Simulation summary

Y4Bi2PTe (P2/m, #10)
functional: r²SCAN+rVV10
unscreened Drude plasma energy: 3.38 eV
smallest principal Drude plasma energy ħω_p: 3.27 eV
lowest bulk plasmon energy: 15.43 eV
absorptance averaged over the solar spectrum in the opaque limit: 63 %
daylight transmission at 10 nm thickness: 43 %
bandwidth of hyperbolic dispersion: 0.00 eV

Zn4InSn (F-43m, #216)
functional: r²SCAN
unscreened Drude plasma energy: 10.58 eV
lowest bulk plasmon energy: 12.23 eV
LSPR quality factor −ε′/ε″ (λ = 633 nm): 3.8
absorptance averaged over the solar spectrum in the opaque limit: 7 %
daylight transmission at 10 nm thickness: 12 %
mean interband ε″ (800–2500 nm): 73

Pd9Cu2Sn (P4/mmm)
functional: r²SCAN
unscreened Drude plasma energy: 3.72 eV
smallest principal Drude plasma energy ħω_p: 3.29 eV
LSPR quality factor −ε′/ε″ (λ = 633 nm): 0.68
absorptance averaged over the solar spectrum in the opaque limit: 30 %
daylight transmission at 10 nm thickness: 26 %
bandwidth of hyperbolic dispersion: 0.00 eV

La2Ni5Zn2 (R-3m)
functional: r²SCAN
unscreened Drude plasma energy: 2.73 eV
smallest principal Drude plasma energy ħω_p: 2.67 eV
lowest bulk plasmon energy: 12.64 eV
LSPR quality factor −ε′/ε″ (λ = 633 nm): 0.37
absorptance averaged over the solar spectrum in the opaque limit: 37 %
daylight transmission at 10 nm thickness: 24 %

Sr2AgZn5 (Cmcm, #63)
functional: r²SCAN
unscreened Drude plasma energy: 3.76 eV
smallest principal Drude plasma energy ħω_p: 3.09 eV
lowest bulk plasmon energy: 10.46 eV
LSPR quality factor −ε′/ε″ (λ = 633 nm): 0.92
absorptance averaged over the solar spectrum in the opaque limit: 28 %
daylight transmission at 10 nm thickness: 30 %

YAgZnAl (F-43m, #216)
functional: r²SCAN
unscreened Drude plasma energy: 5.82 eV
lowest bulk plasmon energy: 13.40 eV
onset of interband transitions: 0.41 eV
LSPR quality factor −ε′/ε″ (λ = 633 nm): 0.08
absorptance averaged over the solar spectrum in the opaque limit: 41 %
daylight transmission at 10 nm thickness: 19 %

NiRh2Cu (P4mm)
functional: r²SCAN
unscreened Drude plasma energy: 5.32 eV
smallest principal Drude plasma energy ħω_p: 4.70 eV
LSPR quality factor −ε′/ε″ (λ = 633 nm): 0.88
absorptance averaged over the solar spectrum in the opaque limit: 23 %
daylight transmission at 10 nm thickness: 16 %
bandwidth of hyperbolic dispersion: 0.00 eV

Mn3Co2 (R-3m, #166)
functional: r²SCAN
unscreened Drude plasma energy: 2.63 eV
smallest principal Drude plasma energy ħω_p: 2.25 eV
lowest bulk plasmon energy: 15.17 eV
absorptance averaged over the solar spectrum in the opaque limit: 44 %
daylight transmission at 10 nm thickness: 17 %
bandwidth of hyperbolic dispersion: 0.00 eV

LaMgCu4 (F-43m)
functional: r²SCAN
unscreened Drude plasma energy: 4.19 eV
lowest bulk plasmon energy: 11.84 eV
LSPR quality factor −ε′/ε″ (λ = 633 nm): 0.54
absorptance averaged over the solar spectrum in the opaque limit: 38 %
daylight transmission at 10 nm thickness: 30 %
mean interband ε″ (800–2500 nm): 45

ZrTiCo2 (Cmcm, #63)
functional: r²SCAN
unscreened Drude plasma energy: 4.24 eV
smallest principal Drude plasma energy ħω_p: 4.15 eV
lowest bulk plasmon energy: 15.34 eV
absorptance averaged over the solar spectrum in the opaque limit: 48 %
daylight transmission at 10 nm thickness: 22 %
bandwidth of hyperbolic dispersion: 0.00 eV

La2Zn4AlGe3 (P-4m2, #115)
functional: r²SCAN
unscreened Drude plasma energy: 3.87 eV
smallest principal Drude plasma energy ħω_p: 2.81 eV
lowest bulk plasmon energy: 13.58 eV
absorptance averaged over the solar spectrum in the opaque limit: 41 %
daylight transmission at 10 nm thickness: 18 %
bandwidth of hyperbolic dispersion: 0.00 eV

BaAg6Bi2 (P4/mmm, #123)
functional: r²SCAN+rVV10
unscreened Drude plasma energy: 4.54 eV
smallest principal Drude plasma energy ħω_p: 4.41 eV
lowest bulk plasmon energy: 9.32 eV
LSPR quality factor −ε′/ε″ (λ = 633 nm): 0.19
absorptance averaged over the solar spectrum in the opaque limit: 44 %

Sr2In5Sn4 (C2/m, #12)
functional: r²SCAN
unscreened Drude plasma energy: 3.93 eV
smallest principal Drude plasma energy ħω_p: 3.13 eV
lowest bulk plasmon energy: 11.58 eV
LSPR quality factor −ε′/ε″ (λ = 633 nm): 0.36
absorptance averaged over the solar spectrum in the opaque limit: 31 %
daylight transmission at 10 nm thickness: 17 %

Ti3Rh4In (R-3m, #166)
functional: r²SCAN
unscreened Drude plasma energy: 3.25 eV
smallest principal Drude plasma energy ħω_p: 3.01 eV
lowest bulk plasmon energy: 12.20 eV
absorptance averaged over the solar spectrum in the opaque limit: 47 %
daylight transmission at 10 nm thickness: 25 %
bandwidth of hyperbolic dispersion: 0.00 eV

YCrIn5 (P4/mmm, #123)
functional: r²SCAN
unscreened Drude plasma energy: 5.15 eV
smallest principal Drude plasma energy ħω_p: 5.04 eV
lowest bulk plasmon energy: 12.31 eV
LSPR quality factor −ε′/ε″ (λ = 633 nm): 0.25
absorptance averaged over the solar spectrum in the opaque limit: 36 %
daylight transmission at 10 nm thickness: 18 %

CaAg8Zn2 (C2/m, #12)
functional: r²SCAN
unscreened Drude plasma energy: 5.85 eV
smallest principal Drude plasma energy ħω_p: 5.20 eV
LSPR quality factor −ε′/ε″ (λ = 633 nm): 1.2
absorptance averaged over the solar spectrum in the opaque limit: 22 %
daylight transmission at 10 nm thickness: 28 %
bandwidth of hyperbolic dispersion: 0.00 eV

LaYAu2 (Amm2, #38)
functional: r²SCAN
unscreened Drude plasma energy: 3.62 eV
smallest principal Drude plasma energy ħω_p: 3.37 eV
lowest bulk plasmon energy: 12.19 eV
LSPR quality factor −ε′/ε″ (λ = 633 nm): 0.69
absorptance averaged over the solar spectrum in the opaque limit: 38 %
daylight transmission at 10 nm thickness: 39 %

ZrRh (Cmcm, #63)
functional: r²SCAN
unscreened Drude plasma energy: 3.93 eV
smallest principal Drude plasma energy ħω_p: 2.39 eV
lowest bulk plasmon energy: 12.21 eV
absorptance averaged over the solar spectrum in the opaque limit: 44 %
daylight transmission at 10 nm thickness: 24 %
bandwidth of hyperbolic dispersion: 0.00 eV

MgHfRhIr (F-43m, #216)
functional: r²SCAN
unscreened Drude plasma energy: 2.57 eV
lowest bulk plasmon energy: 16.29 eV
LSPR quality factor −ε′/ε″ (λ = 633 nm): 0.57
absorptance averaged over the solar spectrum in the opaque limit: 40 %
daylight transmission at 10 nm thickness: 36 %
mean interband ε″ (800–2500 nm): 58

Mg3In2Ga2 (C2/m)
functional: r²SCAN
unscreened Drude plasma energy: 6.69 eV
smallest principal Drude plasma energy ħω_p: 5.01 eV
lowest bulk plasmon energy: 12.01 eV
LSPR quality factor −ε′/ε″ (λ = 633 nm): 1.5
absorptance averaged over the solar spectrum in the opaque limit: 16 %
daylight transmission at 10 nm thickness: 13 %

Ba2CaFeO6 (Fm-3m, #225)
functional: r²SCAN+U
unscreened Drude plasma energy: 1.67 eV
lowest bulk plasmon energy: 19.97 eV
absorptance averaged over the solar spectrum in the opaque limit: 79 %
daylight transmission at 10 nm thickness: 72 %
mean interband ε″ (800–2500 nm): 1.9

La6CoSn2 (Fm-3m, #225)
functional: r²SCAN
unscreened Drude plasma energy: 2.74 eV
lowest bulk plasmon energy: 9.58 eV
LSPR quality factor −ε′/ε″ (λ = 633 nm): 0.01
absorptance averaged over the solar spectrum in the opaque limit: 44 %
daylight transmission at 10 nm thickness: 30 %
mean interband ε″ (800–2500 nm): 38

La3CoGa (C2/m)
functional: r²SCAN
unscreened Drude plasma energy: 2.27 eV
smallest principal Drude plasma energy ħω_p: 1.97 eV
lowest bulk plasmon energy: 11.98 eV
LSPR quality factor −ε′/ε″ (λ = 633 nm): 0.04
absorptance averaged over the solar spectrum in the opaque limit: 40 %
daylight transmission at 10 nm thickness: 20 %

Sr2Rh3PtSn4 (P-4m2, #115)
functional: r²SCAN
unscreened Drude plasma energy: 4.05 eV
smallest principal Drude plasma energy ħω_p: 2.53 eV
lowest bulk plasmon energy: 11.82 eV
LSPR quality factor −ε′/ε″ (λ = 633 nm): 0.62
absorptance averaged over the solar spectrum in the opaque limit: 36 %
daylight transmission at 10 nm thickness: 42 %

CaAg6Ga2 (P4/mmm)
functional: r²SCAN
unscreened Drude plasma energy: 6.00 eV
smallest principal Drude plasma energy ħω_p: 5.12 eV
lowest bulk plasmon energy: 7.84 eV
LSPR quality factor −ε′/ε″ (λ = 633 nm): 1.7
absorptance averaged over the solar spectrum in the opaque limit: 21 %
daylight transmission at 10 nm thickness: 37 %

Sr2Pt6GeAs (C2/m, #12)
functional: r²SCAN
unscreened Drude plasma energy: 3.54 eV
smallest principal Drude plasma energy ħω_p: 2.94 eV
lowest bulk plasmon energy: 11.33 eV
LSPR quality factor −ε′/ε″ (λ = 633 nm): 0.00
absorptance averaged over the solar spectrum in the opaque limit: 44 %
daylight transmission at 10 nm thickness: 25 %

BaCuZn (C2/m, #12)
functional: r²SCAN
unscreened Drude plasma energy: 3.41 eV
smallest principal Drude plasma energy ħω_p: 2.32 eV
lowest bulk plasmon energy: 9.13 eV
LSPR quality factor −ε′/ε″ (λ = 633 nm): 0.59
absorptance averaged over the solar spectrum in the opaque limit: 38 %
daylight transmission at 10 nm thickness: 39 %

Pt3InB (R-3m)
functional: r²SCAN
unscreened Drude plasma energy: 5.33 eV
smallest principal Drude plasma energy ħω_p: 4.33 eV
LSPR quality factor −ε′/ε″ (λ = 633 nm): 0.07
absorptance averaged over the solar spectrum in the opaque limit: 39 %
daylight transmission at 10 nm thickness: 26 %
bandwidth of hyperbolic dispersion: 0.00 eV

YPdPtSn (F-43m, #216)
functional: r²SCAN
unscreened Drude plasma energy: 5.15 eV
lowest bulk plasmon energy: 13.35 eV
LSPR quality factor −ε′/ε″ (λ = 633 nm): 1.1
absorptance averaged over the solar spectrum in the opaque limit: 39 %
daylight transmission at 10 nm thickness: 49 %
mean interband ε″ (800–2500 nm): 32

Ba2RhAuZn6 (Fm-3m, #225)
functional: r²SCAN
unscreened Drude plasma energy: 2.62 eV
lowest bulk plasmon energy: 10.55 eV
absorptance averaged over the solar spectrum in the opaque limit: 55 %
daylight transmission at 10 nm thickness: 25 %
mean interband ε″ (800–2500 nm): 13

Ta6NbAl (Cmmm, #65)
functional: r²SCAN
unscreened Drude plasma energy: 3.84 eV
smallest principal Drude plasma energy ħω_p: 3.20 eV
lowest bulk plasmon energy: 21.55 eV
LSPR quality factor −ε′/ε″ (λ = 633 nm): 0.33
absorptance averaged over the solar spectrum in the opaque limit: 36 %
daylight transmission at 10 nm thickness: 22 %

Y3Pd2 (P4/mbm, #127)
functional: r²SCAN
unscreened Drude plasma energy: 2.16 eV
smallest principal Drude plasma energy ħω_p: 1.77 eV
lowest bulk plasmon energy: 10.51 eV
LSPR quality factor −ε′/ε″ (λ = 633 nm): 0.31
absorptance averaged over the solar spectrum in the opaque limit: 41 %
daylight transmission at 10 nm thickness: 32 %